DFT results

We ran r²SCAN on LaMgPd4Zn2 [R-3m, No. 166] and found that its states at the Fermi level per eV per atom of its element (La 5d) is 1.00, its states at the Fermi level per eV per atom of its element (La 4f) is 0.10, its states at the Fermi level per eV per atom of its element (Pd 4d) is 0.17 and its states at the Fermi level per eV per atom of its element (Zn 3d) is 0.009.
We ran r²SCAN+rVV10 on Sn3S4 [R-3m, No. 166] and found that its states at the Fermi level per eV per atom of its element (Sn 5s) is 0.20, its states at the Fermi level per eV per atom of its element (Sn 5p) is 0.077 and its states at the Fermi level per eV per atom of its element (S 3p) is 0.26.
When Mg8IrPt2 [C2/m, No. 12] is calculated with r²SCAN, the states at the Fermi level per eV per atom of its element (Ir 5d) is 0.40 and the states at the Fermi level per eV per atom of its element (Pt 5d) is 0.13.
When Mg4GaSn3 [Pmm2, No. 25] is calculated with r²SCAN, the states at the Fermi level per eV per atom of its element (Ga 4s) is 0.096, the states at the Fermi level per eV per atom of its element (Ga 4p) is 0.38, the states at the Fermi level per eV per atom of its element (Sn 5s) is 0.071 and the states at the Fermi level per eV per atom of its element (Sn 5p) is 0.43.
We ran r²SCAN on Ca3Co4Ga2 [C2/m, No. 12] and found that its states at the Fermi level per eV per atom of its element (Ca 3d) is 0.15, its states at the Fermi level per eV per atom of its element (Co 3d) is 0.36, its states at the Fermi level per eV per atom of its element (Ga 4s) is 0.023 and its states at the Fermi level per eV per atom of its element (Ga 4p) is 0.42.
We ran r²SCAN on Sr2Mg16In [R3m, No. 160] and found that its states at the Fermi level per eV per atom of its element (Sr 4d) is 1.01, its states at the Fermi level per eV per atom of its element (In 5s) is 0.050 and its states at the Fermi level per eV per atom of its element (In 5p) is 0.57.
When Fe2Co2Pt3 [Cmmm, No. 65] is calculated with r²SCAN, the states at the Fermi level per eV per atom of its element (Fe 3d) is 0.54, the states at the Fermi level per eV per atom of its element (Co 3d) is 0.45 and the states at the Fermi level per eV per atom of its element (Pt 5d) is 0.19.
When Ba3Y2TcO9 [P-3m1, No. 164] is calculated with r²SCAN, the states at the Fermi level per eV per atom of its element (Ba 5d) is 0.033, the states at the Fermi level per eV per atom of its element (Y 4d) is 0.034, the states at the Fermi level per eV per atom of its element (Tc 4d) is 1.14 and the states at the Fermi level per eV per atom of its element (O 2p) is 0.091.
When Ca2LaCu2Zn2Si4 [Immm, No. 71] is calculated with r²SCAN, the states at the Fermi level per eV per atom of its element (Ca 3d) is 0.31, the states at the Fermi level per eV per atom of its element (La 5d) is 0.81, the states at the Fermi level per eV per atom of its element (La 4f) is 0.043, the states at the Fermi level per eV per atom of its element (Cu 3d) is 0.081, the states at the Fermi level per eV per atom of its element (Zn 3d) is 0.010 and the states at the Fermi level per eV per atom of its element (Si 3p) is 0.28.
We ran r²SCAN on Hf6MoSb2 [P-62m, No. 189] and found that its states at the Fermi level per eV per atom of its element (Hf 5d) is 0.62, its states at the Fermi level per eV per atom of its element (Mo 4d) is 0.56, its states at the Fermi level per eV per atom of its element (Sb 5s) is 0.005 and its states at the Fermi level per eV per atom of its element (Sb 5p) is 0.065.
We ran r²SCAN on Ca6Au5Bi [Cmmm, No. 65] and found that its states at the Fermi level per eV per atom of its element (Ca 3d) is 0.46, its states at the Fermi level per eV per atom of its element (Au 5d) is 0.037, its states at the Fermi level per eV per atom of its element (Bi 6s) is 0.023 and its states at the Fermi level per eV per atom of its element (Bi 6p) is 0.19.
We ran r²SCAN on MgIr2Ga [P4/mmm] and found that its states at the Fermi level per eV per atom of its element (Ir 5d) is 0.29, its states at the Fermi level per eV per atom of its element (Ga 4s) is 0.017 and its states at the Fermi level per eV per atom of its element (Ga 4p) is 0.14.
We ran r²SCAN on La5PtZn2 [Pbam, No. 55] and found that its states at the Fermi level per eV per atom of its element (La 5d) is 1.05, its states at the Fermi level per eV per atom of its element (La 4f) is 0.12, its states at the Fermi level per eV per atom of its element (Pt 5d) is 0.20 and its states at the Fermi level per eV per atom of its element (Zn 3d) is 0.011.
We ran r²SCAN on Ca2Rh2Zn3Ga [Cm, No. 8] and found that its states at the Fermi level per eV per atom of its element (Ca 3d) is 0.26, its states at the Fermi level per eV per atom of its element (Rh 4d) is 0.34, its states at the Fermi level per eV per atom of its element (Zn 3d) is 0.008, its states at the Fermi level per eV per atom of its element (Ga 4s) is 0.063 and its states at the Fermi level per eV per atom of its element (Ga 4p) is 0.43.
When TiIrAu [Cmcm, No. 63] is calculated with r²SCAN, the states at the Fermi level per eV per atom of its element (Ti 3d) is 0.52, the states at the Fermi level per eV per atom of its element (Ir 5d) is 0.20 and the states at the Fermi level per eV per atom of its element (Au 5d) is 0.051.
We ran r²SCAN on Ti11Au4Zn9 [Cmmm, No. 65] and found that its states at the Fermi level per eV per atom of its element (Ti 3d) is 0.82, its states at the Fermi level per eV per atom of its element (Au 5d) is 0.091 and its states at the Fermi level per eV per atom of its element (Zn 3d) is 0.012.
We ran r²SCAN on MgTiAu4 [P4/mmm] and found that its states at the Fermi level per eV per atom of its element (Ti 3d) is 1.03 and its states at the Fermi level per eV per atom of its element (Au 5d) is 0.052.
When TaPt9Zn2 [P4/mmm, No. 123] is calculated with r²SCAN, the states at the Fermi level per eV per atom of its element (Ta 5d) is 0.28, the states at the Fermi level per eV per atom of its element (Pt 5d) is 0.76 and the states at the Fermi level per eV per atom of its element (Zn 3d) is 0.012.
We ran r²SCAN on Sc2Rh5ZnB2 [P4/mbm] and found that its states at the Fermi level per eV per atom of its element (Sc 3d) is 0.50, its states at the Fermi level per eV per atom of its element (Rh 4d) is 0.43, its states at the Fermi level per eV per atom of its element (Zn 3d) is 0.019 and its states at the Fermi level per eV per atom of its element (B 2p) is 0.24.
When ErNi3Al9 [R32] is calculated with r²SCAN, the states at the Fermi level per eV per atom of its element (Er 5d) is 0.39, the states at the Fermi level per eV per atom of its element (Ni 3d) is 0.15 and the states at the Fermi level per eV per atom of its element (Al 3p) is 0.12.
When NdRu2B2 [Fddd] is calculated with r²SCAN, the states at the Fermi level per eV per atom of its element (Nd 5d) is 0.27, the states at the Fermi level per eV per atom of its element (Ru 4d) is 0.56 and the states at the Fermi level per eV per atom of its element (B 2p) is 0.17.
We ran r²SCAN on YNb2O6 [C2/m, No. 12] and found that its states at the Fermi level per eV per atom of its element (Y 4d) is 0.026, its states at the Fermi level per eV per atom of its element (Nb 4d) is 0.58 and its states at the Fermi level per eV per atom of its element (O 2p) is 0.039.
We ran r²SCAN on Sr2MnCu3As4 [P-4m2] and found that its states at the Fermi level per eV per atom of its element (Sr 4d) is 0.070, its states at the Fermi level per eV per atom of its element (Mn 3d) is 0.050, its states at the Fermi level per eV per atom of its element (Cu 3d) is 0.084, its states at the Fermi level per eV per atom of its element (As 4s) is 0.022 and its states at the Fermi level per eV per atom of its element (As 4p) is 0.20.
We ran r²SCAN on Ca2Rh3P3 [Immm] and found that its states at the Fermi level per eV per atom of its element (Ca 3d) is 0.15, its states at the Fermi level per eV per atom of its element (Rh 4d) is 0.38 and its states at the Fermi level per eV per atom of its element (P 3p) is 0.23.